{"compound": "Eu2O2(SO4)", "space_group": "C2/c", "method": "r2SCAN", "solar absorptivity of the opaque material [%]": 89, "visible light transmission (VLT) through a 10 nm film [%]": 89, "width of the hyperbolic region [eV]": 0.00, "avg. Im ε_inter for λ from 800 to 2500 nm": 2.3}
{"compound": "Y2CO", "space_group": "C2/c", "method": "r2SCAN", "solar absorptivity of the opaque material [%]": 70, "visible light transmission (VLT) through a 10 nm film [%]": 55, "width of the hyperbolic region [eV]": 0.00, "avg. Im ε_inter for λ from 800 to 2500 nm": 9.3}
{"compound": "ScPtAs", "space_group": "F-43m", "method": "r2SCAN", "solar absorptivity of the opaque material [%]": 57, "visible light transmission (VLT) through a 10 nm film [%]": 25, "avg. Im ε_inter for λ from 800 to 2500 nm": 7.2}
{"compound": "Ra2AmOsO6", "space_group": "Fm-3m", "method": "r2SCAN", "solar absorptivity of the opaque material [%]": 81, "visible light transmission (VLT) through a 10 nm film [%]": 87, "avg. Im ε_inter for λ from 800 to 2500 nm": 4.3}
{"compound": "Sr3Ca4Sn3N2", "space_group": "Cmmm", "method": "r2SCAN", "solar absorptivity of the opaque material [%]": 62, "visible light transmission (VLT) through a 10 nm film [%]": 36, "width of the hyperbolic region [eV]": 0.00, "avg. Im ε_inter for λ from 800 to 2500 nm": 6.6}